DFT results

* Br6NaPuRb in P-31c, no. 163: r2SCAN+rVV10 magnetic moment 4.00 μB per formula unit
* RuCuBi2O6 in R3: DFT (LDA) (remark: not the ground state) magnetic moment 0.64 μB/formula unit
* BiInRh in Fmmm, no. 69: DFT (r2SCAN) magnetic moment 0.00 μB per formula unit
* AgGaMgSe3 in C2221, no. 20: r2SCAN+rVV10 net moment 0.00 μB/formula unit